Calculated properties

[DFT (r2SCAN)] rhombohedral PtAgSr3O6 in R-3c, rhombohedral: root-mean-square displacement of Ag along one axis at 298 K = 0.144 Å, root-mean-square displacement of Sr along one axis at 298 K = 0.081 Å, root-mean-square displacement of Pt along one axis at 298 K = 0.058 Å, root-mean-square displacement of O along one axis at 298 K = 0.089 Å
[DFT (r2SCAN)] cubic IrCaNaH6 in F-43m, cubic: root-mean-square displacement of Na along one axis at 298 K = 0.119 Å, root-mean-square displacement of Ca along one axis at 298 K = 0.094 Å, root-mean-square displacement of Ir along one axis at 298 K = 0.079 Å, root-mean-square displacement of H along one axis at 298 K = 0.162 Å
[DFT (r2SCAN)] orthorhombic indium vanadate (InVO4) in Pnc2, orthorhombic: root-mean-square displacement of In along one axis at 298 K = 0.069 Å, root-mean-square displacement of V along one axis at 298 K = 0.071 Å, root-mean-square displacement of O along one axis at 298 K = 0.086 Å
[DFT (r2SCAN)] Pr4NS3Cl3 in P63mc: root-mean-square displacement of Pr along one axis at 298 K = 0.110 Å, root-mean-square displacement of N along one axis at 298 K = 0.089 Å, root-mean-square displacement of S along one axis at 298 K = 0.116 Å, root-mean-square displacement of Cl along one axis at 298 K = 0.131 Å
[DFT (r2SCAN)] SnRhNb half-Heusler: root-mean-square displacement of Nb along one axis at 298 K = 0.061 Å, root-mean-square displacement of Rh along one axis at 298 K = 0.063 Å, root-mean-square displacement of Sn along one axis at 298 K = 0.066 Å
[DFT (r2SCAN)] monoclinic MnCuLaSe3 in P21/m, monoclinic: root-mean-square displacement of La along one axis at 298 K = 0.093 Å, root-mean-square displacement of Cu along one axis at 298 K = 0.122 Å, root-mean-square displacement of Mn along one axis at 298 K = 0.120 Å, root-mean-square displacement of Se along one axis at 298 K = 0.097 Å
[DFT (r2SCAN)] MnZrS3 in P21/m: root-mean-square displacement of Mn along one axis at 298 K = 0.099 Å, root-mean-square displacement of Zr along one axis at 298 K = 0.071 Å, root-mean-square displacement of S along one axis at 298 K = 0.082 Å
[r2SCAN+rVV10] monoclinic Sn5Se6 in C2/m, monoclinic: root-mean-square displacement of Sn along one axis at 298 K = 0.132 Å, root-mean-square displacement of Se along one axis at 298 K = 0.132 Å
[DFT (r2SCAN)] tetragonal ZnAg2SiO4 in I-4, tetragonal: root-mean-square displacement of Ag along one axis at 298 K = 0.161 Å, root-mean-square displacement of Zn along one axis at 298 K = 0.109 Å, root-mean-square displacement of Si along one axis at 298 K = 0.094 Å, root-mean-square displacement of O along one axis at 298 K = 0.118 Å
[r2SCAN+rVV10] monoclinic Ca2SrBaTe4 in P2/m, monoclinic: root-mean-square displacement of Ba along one axis at 298 K = 0.105 Å, root-mean-square displacement of Sr along one axis at 298 K = 0.111 Å, root-mean-square displacement of Ca along one axis at 298 K = 0.113 Å, root-mean-square displacement of Te along one axis at 298 K = 0.105 Å
[r2SCAN+U] rhombohedral NiBa3O4 in R-3, rhombohedral: root-mean-square displacement of Ba along one axis at 298 K = 0.095 Å, root-mean-square displacement of Ni along one axis at 298 K = 0.092 Å, root-mean-square displacement of O along one axis at 298 K = 0.112 Å
[DFT (r2SCAN)] TbGa3 in P63/mmc: root-mean-square displacement of Tb along one axis at 298 K = 0.082 Å, root-mean-square displacement of Ga along one axis at 298 K = 0.091 Å